We ran DFT (r2SCAN) on hexagonal Y<sub>3</sub>PtIn<sub>5</sub> (#189) and found that its unit cell volume is 216.3 Å³, its number of atoms in the cell is 9 and its volume per atom is 24.04 Å³.

When cubic Ca<sub>3</sub>Mn<sub>2</sub>V<sub>3</sub>O<sub>12</sub> (#230) is calculated with r2SCAN+U, the volume of the unit cell (160 atoms) is 1965 Å³ and the volume per atom is 12.28 Å³.

When orthorhombic Ca<sub>2</sub>SeF<sub>2</sub> (#69) is calculated with hybrid DFT (HSE06), the cell volume V (Z = 4) is 353.4 Å³.

We ran DFT (r2SCAN) on triclinic BaGa<sub>5</sub>Si<sub>3</sub> (#2) and found that its volume of the conventional unit cell is 1570 Å³ and its number of formula units Z is 8.